DFT results

Within DFT-HSE06, CsRb$_{2}$Au$_{3}$Sb$_{2}$ [R$\bar{3}$m, rhombohedral] is found to have a theoretical direct gap E$_{g}$^dir of 1.64 eV, a bandgap calculated with spin–orbit coupling (SOC) of 1.44 eV and a theoretical direct gap E$_{g}$,dir with spin-orbit coupling included of 1.62 eV. Within HSE06+D3, SiSF$_{8}$ [R3m, rhombohedral] is found to have a theoretical direct gap E$_{g}$^dir of 7.19 eV, a crystallographic density D$_{x}$ of 2.29 g/cm3 and a formation energy ΔE$_{cp}$ relative to the most competing phases of 76 meV per atom. Cu$_{2}$ZnSnTe$_{2}$Se$_{2}$ [C2, monoclinic] was studied in DFT-HSE06, where its theoretical direct gap E$_{g}$^dir equals 0.60 eV. CsCa(N$_{3}$)$_{3}$·H$_{2}$O [P$\bar{1}$, triclinic] was studied in DFT-r2SCAN, where its theoretical direct gap E$_{g}$^dir equals 4.50 eV. NaCeIn$_{2}$I$_{6}$ [R3, rhombohedral] was studied in DFT-HSE06, where its theoretical direct gap E$_{g}$^dir equals 3.35 eV. Within DFT-HSE06, K$_{2}$YbBe$_{2}$F$_{8}$ [R$\bar{3}$m, rhombohedral] is found to have a theoretical direct gap E$_{g}$^dir of 3.32 eV. Within DFT-HSE06, Pb3(SeO3)2Cl2 [C2/c] is found to have a theoretical direct gap E$_{g}$^dir of 4.10 eV, a bandgap calculated with spin–orbit coupling (SOC) of 3.74 eV and a theoretical direct gap E$_{g}$,dir with spin-orbit coupling included of 3.74 eV. Within DFT-HSE06, CsHoBeS$_{3}$ [Cmcm, orthorhombic] (remark: 4f levels left out) is found to have a theoretical direct gap E$_{g}$^dir of 3.59 eV. Within DFT-HSE06, Ra2Pb3O8 [C2/m] is found to have a theoretical direct gap E$_{g}$^dir of 2.53 eV, a bandgap calculated with spin–orbit coupling (SOC) of 2.21 eV and a theoretical direct gap E$_{g}$,dir with spin-orbit coupling included of 2.45 eV. Within DFT-HSE06, Sr$_{2}$ZnAsP [P2$_{1}$/m, monoclinic] is found to have a theoretical direct gap E$_{g}$^dir of 1.17 eV and a bandgap calculated with spin–orbit coupling (SOC) of 1.16 eV. Within DFT-HSE06, K$_{2}$VTe$_{3}$ [P$\bar{1}$, triclinic] is found to have a theoretical direct gap E$_{g}$^dir of 1.40 eV and a bandgap calculated with spin–orbit coupling (SOC) of 1.38 eV. Within DFT-HSE06, TlNiF$_{6}$ [P$\bar{1}$, triclinic] is found to have a theoretical direct gap E$_{g}$^dir of 3.09 eV and a bandgap calculated with spin–orbit coupling (SOC) of 2.77 eV.